Computed values

Pd₆Pt (#12) / DFT (PBEsol) / unit cell volume 204.4 Å³ / number of atoms in the cell 14
LiPt₂In (#123) / DFT (PBEsol) / conventional cell volume 61.00 Å³ / number of atoms in the cell 4
WMo (#65) / DFT (r2SCAN) / unit cell volume 63.12 Å³ / number of formula units Z 2
MgB₂S₄ (#87) / DFT (PBEsol) / unit cell volume 234.6 Å³ / number of atoms in the cell 14 / volume per atom 16.76 Å³
Cd₃Te₂S (#156) / r2SCAN+rVV10 / volume of the conventional unit cell 187.3 Å³ / number of atoms in the cell 6
AlB₃N₂P₂ (#11) / r2SCAN+D3(BJ) / conventional cell volume 211.2 Å³ / number of formula units Z 2 / volume per atom 13.20 Å³
LiNi₁₆Si₂₄Te₈ (#156) / DFT (r2SCAN) / volume of the conventional unit cell (Z = 1) 775.7 Å³ / volume per atom 15.83 Å³
Ag4Si (P-421c) / PET-OMat-S (machine-learned potential) / volume of the unit cell (Z = 2) 178.2 Å³
Cu₃Au₃Ag₂In₆Sn₂ (#42) / DFT (PBEsol) / unit cell volume (64 atoms) 1232 Å³ / volume per atom 19.25 Å³
NpF3 (P63/m) / SevenNet-0+D3(BJ) (machine-learned potential) / cell volume V 124.0 Å³ / number of formula units Z 2
LiZnCl₃ (#36) / CHGNet 0.3.0+D3(BJ) (machine-learned potential) / unit cell volume (20 atoms) 435.4 Å³ / volume per atom 21.77 Å³
cubic PbZrO3 (Pm-3m) / DFT (r2SCAN) / cell volume V (5 atoms) 71.97 Å³ / volume per atom 14.39 Å³